With r²SCAN+rVV10, we obtain for CaLa₄Y₃Se₈ (R3̄m, No. 166) a density of states at the Fermi energy of 0.55 per eV per atom.
Calculations on Gd₅Ge₃C (P6₃/mcm, No. 193) with r²SCAN yield a density of states at the Fermi energy of 0.63 per eV per atom.
Calculations on AmCdBi2 (I4/mmm) with r²SCAN+rVV10 yield a density of states at the Fermi energy of 0.40 per eV per atom.
With r²SCAN, we obtain for Sc4OsHg3 (P4/mmm) a density of states at the Fermi energy of 0.64 per eV per atom.
With r²SCAN, we obtain for half-Heusler MnPdSb a density of states at the Fermi energy of 0.30 per eV per atom.
Calculations on Sc₆Co₅Pt (Cmmm, No. 65) with r²SCAN yield a density of states at the Fermi energy of 0.35 per eV per atom.
With r²SCAN, we obtain for Sc₂RhPt₅ (Pbam, No. 55) a density of states at the Fermi energy of 0.82 per eV per atom.
Calculations on BaAg₂AuZn (Imm2, No. 44) with r²SCAN yield a density of states at the Fermi energy of 0.49 per eV per atom.